First-principles data

- GaAl3N4 [Cm], interstitial H, in the growth that favours it most: r²SCAN with HSE06 band edges formation energy with Fermi level at valence band top (charge +1) -0.12 eV, formation energy with Fermi level at valence band top (charge 0) 3.60 eV, formation energy with Fermi level at valence band top (charge -1) 5.82 eV
- germanium disulphide (GeS₂) [I4̄2d], interstitial Ge (Geᵢ), in the growth that favours it most: r²SCAN with HSE06 band edges formation energy with Fermi level at valence band top (charge -2) 7.42 eV